Simulation summary

Sr4YTi5O15 (C2/m) by r2SCAN+U => Y 4d PDOS per atom integrated over occupied states 1.0, barycentre of the filled part of the Y 4d band referenced to the Fermi energy -5.75 eV, Ti 3d PDOS per atom integrated over occupied states 2.0, barycentre of the filled part of the Ti 3d band referenced to the Fermi energy -6.15 eV, O 2p PDOS per atom integrated over occupied states 5.1, barycentre of the filled part of the O 2p band referenced to the Fermi energy -5.33 eV